DFT results

Calculations on LiFeCl4 [P21/c] with r2SCAN+U+rVV10 yield a unit cell volume (Z = 2) of 244.3 Å³.